Calculated properties

Formula, Symmetry, Theory, Result
Na2ZnSnSe4, "I-4, No. 82", r2SCAN+rVV10, cell volume V (16 atoms) 439.4 Å³; volume per atom 27.46 Å³
ScNi2Ge, "Cmcm, No. 63", DFT-r2SCAN, cell volume V 225.8 Å³; number of atoms in the cell 16
Ag3InSnBi, "R3, No. 146", DFT-HSE06, "cell volume V (hexagonal axes, 18 atoms) 410.6 Å³"
Hf2Au, "I4/mmm, No. 139", PET-OMat-S (machine-learned potential), cell volume V 123.3 Å³; number of atoms in the cell 6